First-principles data

- sodium orthothioborate (Na3BS3) [C2/c, No. 15]: DFT (r2SCAN) one-dimensional rms displacement of Na atoms at 298 K 0.237 angstrom, one-dimensional rms displacement of B atoms at 298 K 0.118 angstrom, one-dimensional rms displacement of S atoms at 298 K 0.127 angstrom